Simulation summary

r²SCAN gives BaGeMoO$_{6}$ [P312] a hole effective mass in the ab plane of 4.5 m_0 and a c-axis hole effective mass of 1.4 m_0.

r²SCAN gives TaRu$_{2}$Rh [P4/mmm] a real permittivity ε′ at 633 nm of 3.5 and an optical dielectric constant (imaginary part, 633 nm) of 26.

r2SCAN+U predicts that Li$_{4}$Fe$_{3}$AlO$_{8}$ [R$\bar{3}$m] has an effective mass of conduction electrons within the a–b plane of 2.0 m_0.

SG4 predicts that Sn$_{2}$Ge$_{3}$Si$_{3}$ [Cmm2] has an average DOS within approximately ±0.2 eV of the Fermi level of 0.031 states/eV per atom.

r²SCAN gives Hf$_{2}$FePd [P4/mmm] a molecular-field ordering temperature of 644 K, an asymptotic Curie temperature of 476 K and a magnon bandwidth of 295 meV.

r²SCAN gives Co$_{2}$Pd$_{5}$Pt$_{4}$ [P2/m] a computed energy gap of 0.00 eV.

r2SCAN+rVV10 gives the (010) surface of Y$_{2}$CrMnO$_{6}$ [P2$_{1}$/c] (5.6 Å film) (remark: not the ground state) a VBM depth below vacuum of 4.62 eV.

r2SCAN shifted to the HSE06 gap with spin–orbit coupling predicts that SrBi$_{2}$Se$_{4}$ [Cmcm] has a n (E ∥ a, λ = 589 nm) of 4.51, a b-axis refractive index at 589 nm of 4.36 and a refractive index for 589 nm light polarised parallel to the c-axis of 4.28.

r2SCAN+rVV10 gives cubic pyrochlore Ca$_{2}$Nb$_{2}$O$_{7}$(110) on pyrochlore Gd$_{2}$Ti$_{2}$O$_{7}$(110) an interface separation energy of 2.87 J m-2, a closest atomic contact across the interface of 1.93 Å and an interfacial dipole of 0.400 eV.

HSE predicts that BaSr$_{2}$MgO$_{4}$ [Cmmm] has a computed energy gap of 3.80 eV.

r2SCAN+rVV10 shifted to the HSE06 gap predicts that C$_{12}$H$_{16}$FeN$_{6}$O$_{2}$S$_{2}$ [P$\bar{1}$] has a computed absorption onset energy minus bandgap of 0.14 eV, an optical absorption edge at 10 μm⁻¹ (direct transitions only) of 2.89 eV, a direct absorption coefficient at 589 nm of 0.00 per μm and an ideal solar cell efficiency η (thickness L = 0.5 μm, direct absorption) of 10.8 %.

r²SCAN predicts that MoFe2B4 [Immm] has a one-dimensional rms displacement of Mo atoms at 0 K of 0.029 Å, a one-dimensional rms displacement of Fe atoms at 0 K of 0.037 Å and a one-dimensional rms displacement of B atoms at 0 K of 0.053 Å.

r²SCAN predicts that Sr$_{2}$YPtO$_{6}$ [P2$_{1}$/c] has a ratio of bulk modulus to shear modulus of 2.44, a P-wave velocity V$_{P}$ of 5.87 km s⁻¹, a transverse sound velocity of 3.02 km s⁻¹, a mean acoustic wave velocity of 3.38 km s⁻¹, a Debye characteristic temperature of 420 K and a glass limit of κ$_{lat}$ of 1.2 W/mK.

MS1 predicts that A15 Ta$_{3}$Au has an average DOS within approximately ±0.4 eV of the Fermi level of 1.103 states/eV per atom.

r²SCAN predicts that Y$_{5}$Pd$_{4}$Zn [P4/mmm] has a bare conduction-electron plasma energy E$_{p}$ of 5.04 eV, a lowest principal unscreened plasma frequency of 4.67 eV, a lowest plasmon excitation energy of 11.29 eV, a −Re(ε)/Im(ε) at a wavelength of 633 nm of 0.61, a solar absorptance of an opaque sample of 40 % and a visible light transmittance of a 10 nm film of 48 %.

r²SCAN gives alpha-gadolinium metaborate a magnetisation μ$_{0M}$ of 0.83 T.

GGA-PBEsol gives MgZn$_{2}$HgSe$_{4}$ [Ama2] an electron effective mass m* of 0.07 m_0.

r²SCAN gives Na2In3Ge [Cm] an indium 5s occupation number per atom of 1.2, an E$_{F}$-referenced center of mass of the occupied In 5s partial DOS of -5.62 eV, an indium 5p occupation number per atom of 2.2, an E$_{F}$-referenced center of mass of the occupied In 5p partial DOS of -2.77 eV, a germanium 4s occupation number per atom of 1.4 and an E$_{F}$-referenced center of mass of the occupied Ge 4s partial DOS of -8.45 eV.

r²SCAN predicts that wurtzite-derived Mg$_{2}$SbN$_{3}$ has a mean atomic volume of 13.5 A^3/atom.

vdW-DF-C09 predicts that a sheet of BiAsSe$_{3}$ [R3m] (2 layers) has an energy of cleavage of 0.44 J m-2.

r²SCAN gives Na$_{5}$Nd$_{4}$Ge$_{4}$O$_{16}$F [I$\bar{4}$] a powder SHG coefficient of 0.27 pm/V, a maximum SHG coefficient d for parallel pump and harmonic polarizations of 0.37 pm/V and a Miller's delta of 0.026 pm/V.

r2SCAN+rVV10 predicts that CaLu2ZrSeS5 [P1] has a shear modulus μ of 31 GPa and an E of 81 GPa.

r²SCAN gives Ru3P2 [P-3m1] (remark: metallic, and in good metals electrons carry most of the heat) a ratio of bulk modulus to shear modulus of 2.45, a P-wave velocity V$_{P}$ of 6.44 km s⁻¹, a transverse sound velocity of 3.31 km s⁻¹, a mean acoustic wave velocity of 3.71 km s⁻¹, a Debye characteristic temperature of 461 K and a glass limit of κ$_{lat}$ of 1.3 W/mK.

r2SCAN+rVV10 predicts that TiSnS2 [P3m1] has a layer thickness between outermost atomic planes of 5.42 Å, a single-layer strain on separation from the parent crystal of 0.9 %, an interlayer distance in the bulk crystal of 8.37 Å and a closest interlayer contact distance of 3.41 Å.

GGA-PBEsol predicts that CsCaP [P4/nmm] (-0.5% biaxial strain in the (001) plane) has an energy relative to the unstrained structure of 0.242 meV per atom and an average in-plane stress (tensile positive) of -0.232 GPa.

r²SCAN predicts that SrV2O6 [Pnma] (at 300 K) has a median group speed of heat-carrying modes in the direction of poorest heat conduction of 1.9 km s⁻¹ and a median lifetime of the phonons responsible for heat conduction along the hardest heat-flow direction of 6.8 ps.

MACE-MPA-0+D3(BJ) (machine-learned potential) predicts that a neutral S vacancy in BaHfS3 [R-3c] (30-atom cell, from the pure elements) has an E$_{f}$ of 3.01 eV.

r2SCAN+rVV10 predicts that Au$_{2}$TeI$_{6}$ [C2/c] has a magnetization M of 0.00 μB per atom.

r2SCAN shifted to the HSE06 gap predicts that rubidium silicide (RbSi) [I4$_{1}$/acd] has a long-wavelength index of refraction of 2.65, a high-frequency dielectric constant of 7.01, an index of refraction n for 589 nm light of 3.51, a long-wavelength birefringence of 0.021, a Δn at 589 nm of 0.013 and an optical absorption edge at 1 μm⁻¹ (direct transitions only) of 1.97 eV.

r2SCAN+rVV10 shifted to the HSE06 gap gives Ba$_{8}$RhP$_{3}$Br$_{4}$ [R$\bar{3}$m] an ordinary index n$_{o}$ at 589 nm (E ⊥ c) of 3.65 and a refractive index for 589 nm light polarised parallel to the c-axis of 3.39.

PET-OMat-S (machine-learned potential) predicts that Hg$_{2}$Zn$_{5}$Se$_{2}$Te$_{5}$ [R3m] has an elastic tensor component C$_{44}$ of 16.13 GPa, an isotropic Poisson ratio (VRH) of 0.308, a polycrystalline longitudinal elastic wave velocity v$_{l}$ of 3.275 km s⁻¹, an isotropic aggregate V$_{S}$ of 1.723 km s⁻¹ and a Debye characteristic temperature from elastic data of 184.9 K.

r²SCAN predicts that VFeZn [I4mm] has an electric field gradient (EFG) V$_{zz}$ at zinc nuclei of -3.03 ×10²¹ V/m², an EFG asymmetry parameter η at the Zn site of 0.00, an abs(C$_{Q}$) for Zn of 8.93 MHz and a Zn NQR frequency ν$_{NQR}$ (highest line) of 2.68 MHz.